Task: estimate the r2SCAN meta-GGA result for tetragonal Nb₃Ru₅B₂ in P4/mbm.
Answer: energy above hull 0.0 meV/atom, cohesive energy 6.83 eV/atom, states at Fermi level 0.20 per eV per atom, unenhanced Sommerfeld coefficient 4.7 mJ/(mol K²) and density 10.08 g/cm³